TcRh4 in R-3m; r2SCAN meta-GGA; unit cell volume (hexagonal axes) 207.0 Å³; number of atoms in the cell 15; volume per atom 13.80 Å³
Au3Cd in Pm-3m; vdW-DF-C09; unit cell volume (Z = 1) 71.13 Å³
Al5In3 in Amm2; vdW-DF-C09; unit cell volume 346.3 Å³; number of formula units Z 2; volume per atom 21.65 Å³
CoGe3Ni2Si3 in I-4m2; DFT (PBEsol); unit cell volume 248.9 Å³; number of formula units Z 2
CsK3RbF5 in Cm; DFT (PBEsol); unit cell volume (20 atoms) 417.8 Å³
Mg2CdS3 in Fdd2; r2SCAN meta-GGA; unit cell volume 2258 Å³; number of atoms in the cell 96
Ca2La in C2/m; r2SCAN meta-GGA; unit cell volume (12 atoms) 496.2 Å³
AgCuAl2 in P-3m1; DFT (PBE); unit cell volume (4 atoms) 70.42 Å³